Calculated properties

crystal	symmetry	case	theory	result
KY(SO4)2 (potassium yttrium double sulfate)	P-3	-	r2SCAN	average K Bader charge 0.92 e; average Y Bader charge 2.38 e; average S Bader charge 4.11 e; average O Bader charge -1.44 e
Al4Ni15Fe	P4/mmm	-	r²SCAN + SOC	spin contribution to the magnetization 0.48 T
Rb3VO2S2	Fmm2	-	r²SCAN+rVV10	average Bader volume per Rb atom 27.9 Å³; average Bader volume per V atom 8.8 Å³; average Bader volume per O atom 20.3 Å³; average Bader volume per S atom 36.7 Å³
BiFe2ScO6	R3	at 300 K	r²SCAN+U	cubic-to-harmonic force ratio in percent at classical thermal displacements 16; four-phonon share of heat-carrying phonon scattering in per cent 8; percent of lattice heat conduction due to interband phonon tunneling 13
Hf2TiS6	C2/m	electrons	HSE06 + SOC	300 K Seebeck coefficient when doped to 1e+18 carriers per cubic centimeter -613 μV/K; 300 K Seebeck coefficient when doped to 1e+19 carriers per cubic centimeter -416 μV/K; 300 K Seebeck coefficient when doped to 1e+20 carriers per cubic centimeter -230 μV/K; 300 K Seebeck coefficient when doped to 1e+21 carriers per cubic centimeter -82 μV/K
C26H10F8	P-1	-	r²SCAN+rVV10	average C Bader charge 0.18 e; average H Bader charge 0.06 e; average F Bader charge -0.67 e
ZnIrCa6	Amm2	193Ir Mössbauer parameters	r2SCAN	isomer shift (IS) at the Ir site relative to Ir metal 2.13 mm/s
Pt2V3Nb3	R32	-	r2SCAN	magnetisation μ_0M 0.071 T; spin polarization at E_F 28 %
AlPtYb	Pnma	-	r2SCAN	average Yb Bader charge 1.41 e; average Pt Bader charge -2.95 e; average Al Bader charge 1.54 e
PdTa4	I4/mmm	-	PBEsol	stiffness matrix element C33 275.3 GPa; stiffness matrix element C44 68.98 GPa; polycrystalline Poisson's ratio ν (Hill average) 0.386; longitudinal wave velocity of the polycrystalline aggregate 4.207 km/s; polycrystalline transverse sound velocity 1.812 km/s; Debye temperature from elastic constants 236.8 K
BiZr2Ca2Sb	P4mm	-	r²SCAN+rVV10	G 37.4 GPa; modulus of elasticity 93.8 GPa; Poisson's ratio 0.25; mass density 6.08 g/cc; modulus of hydrostatic compression 63.3 GPa; universal anisotropy 0.45
Bi2Ba2O7	Imma	O_i defect	HSE06	transition level ε(+/2+) measured from the VBM 0.11 eV; transition level ε(+/2+) measured down from the CBM 1.32 eV; transition level ε(0/+) measured from the VBM 0.99 eV; transition level ε(0/+) measured down from the CBM 0.44 eV